Simulation summary

Formula	Symmetry	System	Theory	Remark	Result
monoclinic HfTiPd2	No. 11	-	r²SCAN	-	average volume per atom 16.8 Å3/atom
tetragonal Ti2MnFePt2Ga2	No. 115	-	r²SCAN	-	Ti 3d PDOS at EF (states/eV/Ti atom) 0.91; Mn 3d PDOS at EF (states/eV/Mn atom) 1.25; Fe 3d PDOS at EF (states/eV/Fe atom) 0.43; Pt 5d PDOS at EF (states/eV/Pt atom) 0.28; Ga 4s PDOS at EF (states/eV/Ga atom) 0.032; Ga 4p PDOS at EF (states/eV/Ga atom) 0.14
hexagonal Nb4Mo10P7S14	No. 173	-	r2SCAN+rVV10	-	interlayer sliding barrier 1.84 meV/Å²; sliding energy barrier (higher value if there are two interlayer gaps) 1.84 meV/Å²
cubic Ba2ZrSnO6	No. 225	-	MACE-MPA-0 (machine-learned potential)	-	frequency of the lowest Γ-point optical mode (negative values denote imaginary frequencies) 41.76 cm⁻¹
monoclinic Sr2Cu(AsO4)2	No. 12	-	r2SCAN+U	-	calculated VBM–CBM gap 2.53 eV
MnFe3PtNi3	Imm2	-1% biaxial strain in the (001) plane	vdW-DF2	-	electronic DOS in a window of about ±0.2 eV centered on the Fermi energy 1.039 states/eV per atom; spin polarization ratio near the Fermi energy -2.57 %; largest on-site spin moment 2.793 μ_B
tetragonal Rb2CuBrF6	No. 139	-	r²SCAN	-	electron effective mass for density of states calculations 4.6 m_e; conduction-band effective DOS at 300 K 2.5e+20 cm^-3; energy separation to the next conduction band 2.50 eV; valence-band hole effective mass 5.1 m_e; hole DOS mass mdh 15 m_e; NV (300 K) 1.4e+21 cm^-3
monoclinic Rb3ScTh2Te6	No. 12	-	r2SCAN+rVV10	-	Rb 4p orbital occupancy per atom 6.0; Rb 4p-band center vs. EF (occupied states) -12.94 eV; Sc 3d orbital occupancy per atom 1.7; Sc 3d-band center vs. EF (occupied states) -2.77 eV; Th 6d orbital occupancy per atom 2.7; Th 5f orbital occupancy per atom 0.5
hexagonal V2P	No. 189	(20-21) face	r²SCAN	-	surface formation energy 2.11 J/m²
orthorhombic Sr2CaO3	No. 70	-	r²SCAN	-	r²SCAN bandgap excluding SOC 3.87 eV
cubic MoF3	No. 221	-	r2SCAN+U	-	VB1–VB2 splitting in the spin channel of the VBM 0.00 eV
monoclinic C5H7Cl3O	No. 14	-	r2SCAN+rVV10 shifted to the HSE06 gap	-	direct absorption onset at α = 1 μm⁻¹ 5.28 eV; calculated absorption onset relative to the band gap 0.02 eV; direct absorption onset at α = 10 μm⁻¹ 6.98 eV; direct-transition absorption coefficient α(589 nm) 0.00 per μm; ideal solar cell efficiency for a 0.5 μm thick absorber with direct absorption only 0.0 %
hexagonal LaGaBi2	No. 191	-	r2SCAN+rVV10	-	ρ 8.89 g/cm³; energy above the lowest-energy combination of other phases -18 meV per atom; atomisation energy per atom 3.77 eV atom⁻¹; electronic DOS g(EF) 0.26 per eV per atom
tetragonal La2Y2Ge2N	No. 139	-	r²SCAN	-	Vzz(Ge) -2.48 ×10²¹ V/m²; ηQ(Ge) 0.00; absolute value of the nuclear quadrupole coupling constant of germanium 11.7 MHz; Ge NQR frequency ν_NQR (highest line) 1.96 MHz; Vzz(N) 3.20 ×10²¹ V/m²; ηQ(N) 0.00
Sn3Ge3Pb2	R3m	-	PET-OMAD-S (machine-learned potential)	-	formation energy per atom 0.14 eV atom⁻¹
triclinic VCd16Sn15As24P8	No. 1	-	r2SCAN+rVV10	-	average volume per atom 27.0 Å3/atom
orthorhombic TaTiCo	No. 46	-	PBEsol+DMFT	-	maximum dynamically screened moment of a d shell in the paramagnetic state 0.120 μ_B; maximum short-time (τ = 0) d-shell moment 1.614 μ_B; ratio of the quasiparticle effective mass to the band mass 1.151
trigonal MgCd3Hg2Te6	No. 156	+3.6% axial strain along [1-100] at fixed cross-section	r²SCAN	without LO-TO splitting	top zone-centre optical mode 250 cm⁻¹
Zr2ON2	P1	Nb on Zr's site, site 1a at 0.0 0.49 0.51	r2SCAN with HSE06 band edges	further charges may be stable	N_unpaired (q = +1) 0.00; N_unpaired (q = 0) 1
rhombohedral Sr2CuO2I	No. 166	-2.4% biaxial strain parallel to (0001)	r²SCAN	-	calculated VBM–CBM gap 2.86 eV
orthorhombic Ni3S2	No. 63	-	r²SCAN	-	magnetization M 0.00 μ_B/atom
hexagonal Ir2InSb	No. 187	-	r²SCAN	-	shear modulus 57 GPa; modulus of elasticity 153 GPa
ScCu5Au6	Cmmm	-	r²SCAN	-	avg. Im ε_inter for λ from 800 to 2500 nm 37
YCrWO6	P-31c	-	r2SCAN+U	-	Cr atomic magnetic moment μ(Cr) 2.42 μ_B